DFT results

crystal	symmetry	case	method	remark	result
NiAs-type ScTe	P63/mmc	+2.25% shear strain between [1-100] and [11-20]	HSE06	doubtful	average band velocity magnitude at EF 5.101 10⁵ m/s
TiPdAu	I4mm	-3% uniaxial strain along [110]	SOGGA	-	volume 15.2 Å^3/atom